compound  symmetry  system  method  remark  ω_max(Γ) [cm-1]
calcium peroxide (CaO2)  I4/mmm, No. 139  -  DFT-r2SCAN  has imaginary modes; without LO-TO splitting  922
Ba3MoO6  C2/m  +1.5% biaxial strain in the (001) plane, other dimensions held  DFT-PBEsol  without LO-TO splitting  729